1. CuMnO2 (C2/m): PBE+D3 (remark: in its own antiferromagnetic order) net magnetic moment 0.00 μB per formula unit
2. hexagonal KLuHgF₆ (P6̄, No. 174): DFT-r2SCAN net magnetic moment 0.00 μB per formula unit
3. trigonal In₉B (P3̄m1, No. 164): DFT-r2SCAN net magnetic moment 0.00 μB per formula unit
4. Ga3W2Mo2Se11 (C2): r2SCAN+rVV10 net magnetic moment 0.00 μB per formula unit
5. cubic AgBiSe₂ (Fd3̄m, No. 227): DFT-r2SCAN net magnetic moment 0.00 μB per formula unit
6. AcPd2Pb (Fm-3m): DFT-r2SCAN net magnetic moment 0.00 μB per formula unit
7. double perovskite Ca₂MnWO₆: PBEsol+U (remark: other calculations of this phase find no net moment) net magnetic moment 5.0 μB per formula unit
8. orthorhombic Ba₃ZnO₄ (Cmc2₁, No. 36): DFT-r2SCAN net magnetic moment 0.00 μB per formula unit
9. Pt3Ga2Al3Si (Imm2): DFT-r2SCAN net magnetic moment 0.00 μB per formula unit
10. monoclinic Ba₇Fe₇F₃₄ (C2/m, No. 12): DFT-r2SCAN (remark: the magnetic order is undecided) net magnetic moment 4.18 μB per formula unit
11. bismoclite (BiOCl): r2SCAN+rVV10 net magnetic moment 0.00 μB per formula unit
12. orthorhombic MnCoIrSn (Pmmm, No. 47): WC (remark: another spin order may be lower) net magnetic moment 4.51 μB per formula unit
13. trigonal Ca₃Sb₂ (P3̄m1, No. 164): r2SCAN+rVV10 net magnetic moment 0.00 μB per formula unit
14. tetragonal NbCo₄Al₃ (I4/mmm, No. 139): DFT-r2SCAN (remark: another spin order may be lower) net magnetic moment 2.25 μB per formula unit
15. orthorhombic Fe₃CoPt₄Ag₄ (Pmm2, No. 25): WC (remark: another spin order may be lower) net magnetic moment 12.71 μB per formula unit
16. hexagonal GdTa₇O₁₉ (P6̄c2, No. 188): DFT-r2SCAN net magnetic moment 7.00 μB per formula unit